First-principles data

| Crystal | Space group | System | Functional | Remark | Result | expt. |
|---|---|---|---|---|---|---|
| CaTl2Pb intermetallic | P3_121 | - | DFT (r2SCAN) | - | density 9.50 g/cc; E_hull (compound itself excluded from the hull) 9 meV atom⁻¹; cohesion energy 2.59 eV/atom; D(EF) 0.48 per eV per atom | - |
| rock-salt lithium fluoride | - | +2% biaxial strain in (111), no Poisson relaxation | PBEsol0 | - | calculated lowest direct band-gap energy E_dir 11.66 eV | unstrained LiF (Fm-3m): band gap 13.6 eV (direct) |
| Ba4Mn2Nb2O11 | Pm | - | r2SCAN+U | - | cell volume per atom 15.4 A^3/atom | - |
| TiMoC | I41md | - | DFT (r2SCAN) | - | lowest zone-center optical phonon frequency (negative if imaginary) 174.0 cm⁻¹ | - |
| rock-salt calcium sulfide | Fm-3m | (001) in-plane biaxial strain of +0.75% | DFT-PBE | doubtful | electron effective mass m* 0.43 m_e | - |
| PbGaGeH | P3m1 | - | DFT (LDA) | - | D(E) averaged from about 0.2 eV below to about 0.2 eV above EF 0.147 states/eV per atom | - |
| rubidium potassium oxide (RbKO) | F-43m | - | DFT-PBEsol | - | enthalpy of formation -1.00 eV/atom | - |
| HfGeBr6 | P312 | - | HSE06+D3 | - | calculated Eg 3.52 eV | - |